Within MACE-MPA-0 (machine-learned potential), AuMoTa2 (space group #225) is found to have a volume of the conventional unit cell of 272.7 Å³ and a number of atoms in the cell of 16.
In2ZnLaAl (space group #107) was studied in WC, where its unit cell volume equals 227.0 Å³ and its number of formula units Z equals 2.
Within DFT-PBEsol, WSi3O8 (space group #65) is found to have a cell volume of 209.8 Å³, a number of formula units Z of 2 and a volume per atom of 8.741 Å³.
CuNiTe2O6 (space group #11) was studied in DFT-r2SCAN, where its unit cell volume (Z = 2) equals 238.2 Å³.
Within MACE-MPA-0 (machine-learned potential), CuMg4O5 (space group #166) is found to have a unit cell volume (hexagonal axes) of 291.3 Å³, a number of atoms in the cell of 30 and a volume per atom of 9.710 Å³.
Within DFT-PBEsol, Y3GaS6 (space group Cmc21) is found to have a cell volume V of 884.1 Å³, a number of atoms in the cell of 40 and a volume per atom of 22.10 Å³.
Ni4FeMn5 (space group #83) was studied in MEAM (force field) (remark: doubtful: it relaxed to a cell whose proportions differ from the given one's by over 8%), where its volume of the conventional unit cell equals 119.9 Å³ and its number of atoms in the cell equals 10.
Within r2SCANh, Zn7MgSe8 (space group #216) is found to have a unit cell volume of 1482 Å³ and a number of formula units Z of 4.
Al6GaScN8 (space group #216) was studied in MACE-MPA-0 (machine-learned potential), where its volume of the conventional unit cell equals 721.9 Å³ and its number of formula units Z equals 4.
V2CrO4 (space group #141) was studied in r2SCAN+U, where its conventional cell volume (28 atoms) equals 298.5 Å³.
Within SCAN+rVV10, AuGaO3 (space group #65) is found to have a conventional cell volume of 227.4 Å³, a number of formula units Z of 4 and a volume per atom of 11.37 Å³.
Within DFT-HSE06, ZnCaO2 (space group #63) is found to have a unit cell volume of 200.6 Å³ and a number of formula units Z of 4.
Within PET-OMAD-S (machine-learned potential), Cu2AuAgPt3 (space group #1) is found to have a unit cell volume (7 atoms) of 101.5 Å³.
TiSrO3 (space group #161) was studied in rigid-ion Morse (force field) (remark: doubtful), where its conventional cell volume (hexagonal axes, Z = 6) equals 362.2 Å³.
C20H16N14Ni (space group #2) was studied in r2SCAN+rVV10, where its cell volume V equals 522.2 Å³ and its number of formula units Z equals 1.
Within r2SCAN0, antiperovskite SnCa3O (space group #221) is found to have a unit-cell volume (Z = 1) of 111.4 Å³.
Within DFT-r2SCAN, CdZn3Mg6 (space group #8) is found to have a cell volume V of 399.1 Å³ and a number of formula units Z of 2.
Ni2Y6Li (space group #71) was studied in DFT-r2SCAN, where its unit cell volume (Z = 4) equals 925.2 Å³ and its volume per atom equals 25.70 Å³.
Ta4Co3Se12 (space group #2) was studied in r2SCAN+rVV10, where its volume of the unit cell (Z = 1) equals 401.7 Å³ and its volume per atom equals 21.14 Å³.
CdK2Se2O6 (space group #166) was studied in DFT-PBE, where its cell volume (hexagonal axes) equals 564.6 Å³ and its number of atoms in the cell equals 33.
Within DFT-r2SCAN, Ba2Pa2O7 (space group Fd-3m) is found to have a unit cell volume of 1562 Å³ and a number of atoms in the cell of 88.
Within WC, MgZnSn2As4 (space group I-4) is found to have a volume of the conventional unit cell of 420.1 Å³, a number of formula units Z of 2 and a volume per atom of 26.26 Å³.
corundum-type Ti2O3 (space group #167) was studied in DFT-PBEsol, where its unit cell volume (hexagonal axes, 30 atoms) equals 306.0 Å³.
Within PET-OMAD-S (machine-learned potential), SnIn2Bi2CuAu3 (space group #156) is found to have a unit cell volume (Z = 1) of 214.9 Å³.